First-principles data

Compound	Space group	System	Theory	Remark	Result
C$_3$Ge$_2$	Imma, orthorhombic	-	r2SCAN+D3(BJ)	-	density of states within about 0.2 eV of the Fermi energy 0.250 states/eV per atom
BiCaCsI$_6$	P312, trigonal	-	r2SCAN+rVV10	-	calculated E$_g$ 3.11 eV
chalcopyrite AlCuS$_2$	I$\bar{4}$2d, tetragonal	point defect Si$_{Al}$	r2SCAN with HSE06 band edges	-	unpaired electron count at charge +1 0.00; unpaired electron count at charge 0 1; unpaired electron count at charge -1 0.00
tetragonal Mo$_2$N	-	-	DFT-r2SCAN	-	magnetic moment 0.00 Bohr magnetons per atom
CuMg(SeO3)2	C2/m	at 600 K	DFT-r2SCAN	-	κ$_{ph}$ ∥ a 2.7 W m⁻¹ K⁻¹; lattice thermal conductivity κ$_l$ in the b direction 6.1 W m⁻¹ K⁻¹; lattice part of the thermal conductivity along c 3.9 W m⁻¹ K⁻¹
F$_6$FeLiMn	P321, trigonal	-	r2SCAN+U	-	avg. spin mag. moment per Mn (own + induced) 5 Bohr magnetons
Cs$_2$F$_6$GaV	R$\bar{3}$m, rhombohedral	-	r2SCAN+U	-	volume per atom 18.2 A^3/atom
Co$_3$CuY$_4$	Pmm2, orthorhombic	-	DFT-r2SCAN	-	C11 109 GPa; C12 55.6 GPa; C13 52.6 GPa; C22 104 GPa; C23 57.3 GPa; C33 77.4 GPa
Ni (001) on a ZrSiO$_4$ (100) substrate	-	-	r2SCAN+rVV10	this method failed a lab check: a work of adhesion's change between two substrates	interface separation energy 1.34 J m-2; W$_{adh}$ (upper limit 2 × metal surface energy) 1.34 J m-2; wetting angle 123 °
Al6C3N2	R-3m	(10-11) surface, ending in Al over N	DFT-r2SCAN	-	outward shift δz of outer Al atoms with respect to mid-slab -0.37 Å
AsCHf$_3$	Cmcm, orthorhombic	-	DFT-r2SCAN	-	ρλ product along the least favorable axis 29.4 ×10⁻¹⁶ Ω m²
NiCoP2O7	C2	-	r2SCAN+U	-	phonon free energy at 50 K 90 meV per atom; phonon free energy at 100 K 89 meV per atom; phonon free energy at 200 K 81 meV per atom; phonon free energy at 298 K 67 meV per atom; phonon free energy at 600 K -8 meV per atom; phonon free energy at 1000 K -159 meV per atom